Computed values

rock-salt tantalum monocarbide
functional: DFT (r2SCAN)
Raman scattering efficiency of the most intense mode: 0 ×10⁻⁹ per cm per sr
summed Raman efficiency ΣS_i (all peaks): 0 ×10⁻⁹ per cm per sr